Computed values

## trigonal CdMnS2 [No. 156]
DFT (PBE) results
volume of the conventional unit cell (Z = 1): 96.03 Å³
volume per atom: 24.01 Å³

## Ca2Ni5Ga6Al6 [R-3m]
DFT (PBE) results
volume of the conventional unit cell (hexagonal axes, 57 atoms): 899.5 Å³

## orthorhombic Ba2Pb [No. 62]
r2SCAN+rVV10 results
conventional cell volume (Z = 4): 528.1 Å³

## orthorhombic RbY20Ge18Te2 [No. 65]
r2SCAN meta-GGA results
unit cell volume: 1993 Å³
number of formula units Z: 2
volume per atom: 24.31 Å³

## rhombohedral Mg2CoCu3 [No. 166]
r2SCAN+rVV10 results
unit cell volume (hexagonal axes, 18 atoms): 243.2 Å³
volume per atom: 13.51 Å³

## trigonal Mg4CdTe5 [No. 156]
HSE06 hybrid DFT results
unit cell volume (20 atoms): 682.4 Å³

## LuScNb2Si2 [Ima2]
HSE06 hybrid DFT results
unit cell volume (Z = 8): 916.2 Å³

## orthorhombic In2Ga2SeTe3 [No. 42]
DFT (PBEsol) results
unit-cell volume: 883.9 Å³
number of formula units Z: 4

## monoclinic Cr2W5 [No. 12]
SevenNet-l3i5 (machine-learned potential) results
cell volume V: 209.7 Å³
number of atoms in the cell: 14

## tetragonal NiCu4 [No. 139]
PET-OMat-S (machine-learned potential) results
volume of the unit cell: 115.3 Å³
number of formula units Z: 2

## chalcopyrite CuBSe2
MACE-MPA-0 (machine-learned potential) results
unit cell volume: 282.0 Å³
number of atoms in the cell: 16

## Li6RhBr8 [I4/mmm]
r2SCAN+rVV10 results
unit cell volume: 633.6 Å³
number of atoms in the cell: 30

## Hf2Ta2NbC5 [I4/mmm]
SevenNet-l3i5 (machine-learned potential) results
cell volume V: 235.9 Å³
number of atoms in the cell: 20

## C [P6/mmm]
rev-vdW-DF2 results
cell volume: 18.60 Å³
number of atoms in the cell: 2

## orthorhombic LiNb3O6 [No. 71]
r2SCAN+D4 results
conventional cell volume: 467.2 Å³
number of formula units Z: 4

## trigonal ScTiOsO6 [No. 149]
r2SCAN+U results
cell volume V: 100.8 Å³
number of atoms in the cell: 9

## orthorhombic Pd2Al [No. 62]
OFR2 results
cell volume: 170.0 Å³
number of atoms in the cell: 12

## rock-salt HgS [Fm-3m]
vdW-DF3-opt1 results
volume of the conventional unit cell (8 atoms): 166.1 Å³
volume per atom: 20.77 Å³

## Ti2CN [R-3m]
r2SCAN meta-GGA results
cell volume (hexagonal axes, Z = 3): 117.5 Å³

## hexagonal SrPt3Tl2 [No. 191]
rSCAN results
cell volume V (6 atoms): 130.8 Å³
volume per atom: 21.81 Å³

## orthorhombic Sc2Cu4SiGeC2 [No. 38]
r2SCAN+rVV10 results
unit cell volume: 264.5 Å³
number of atoms in the cell: 20

## monoclinic Ti2MoAl2 [No. 12]
MS0 results
volume of the unit cell (10 atoms): 159.6 Å³

## monoclinic Cs2ZnO2 [No. 12]
r2SCAN meta-GGA results
volume of the conventional unit cell: 512.0 Å³
number of atoms in the cell: 20

## GdIrBeH2 [P63/mmc]
r2SCAN meta-GGA results
cell volume V (Z = 2): 119.2 Å³
volume per atom: 11.92 Å³

## monoclinic MgZnGeO4 [No. 8]
SevenNet-0+D3(BJ) (machine-learned potential) results
volume of the conventional unit cell (28 atoms): 336.8 Å³

## tetragonal Sc3VNi12 [No. 123]
r2SCAN meta-GGA results
unit-cell volume (Z = 1): 191.5 Å³
volume per atom: 11.97 Å³

## orthorhombic Ti10Ge5Si [No. 38]
DFT (PBEsol) results
volume of the unit cell: 498.0 Å³
number of formula units Z: 2
volume per atom: 15.56 Å³

## orthorhombic Ca4CuGa3 [No. 25]
r2SCAN+rVV10 results
unit cell volume: 202.0 Å³
number of atoms in the cell: 8

## monoclinic PS2 [No. 5]
optPBE-vdW results
cell volume V (24 atoms): 584.5 Å³
volume per atom: 24.35 Å³

## trigonal WMoCSi [No. 156]
DFT (PBE) results
conventional cell volume (4 atoms): 50.70 Å³

## monoclinic InGaAlN3 [No. 4]
PET-OMat-S (machine-learned potential) results
unit cell volume: 151.0 Å³
number of atoms in the cell: 12

## tetragonal BaAu2Sc2O5 [No. 123]
r2SCAN meta-GGA results
conventional cell volume (Z = 1): 147.7 Å³